* interface between K(110) and Ti-terminated Ti3AlC2(0001) (312 MAX type): r²SCAN+rVV10 work of separation (WoS) 1.05 J m-2, min(W_sep, 2γ_metal) 0.265 J m-2, wetting angle θ 0 degrees, interlayer distance at the interface 3.37 angstrom
* MgSi2B12 (Pbam): HSEsol E_f -0.10 eV/atom